{"formula": "TlAlPAs", "sg": "R3m", "xc": "MACE-MPA-0+D3(BJ) (machine-learned potential)", "unit-cell volume (hexagonal axes, Z = 6) [Å³]": 591.6}
{"formula": "Y₂BiCu₃O₆", "sg": "C2/m", "xc": "SevenNet-0+D3(BJ) (machine-learned potential)", "unit-cell volume [Å³]": 383.1, "number of formula units Z": 2, "volume per atom [Å³]": 15.96}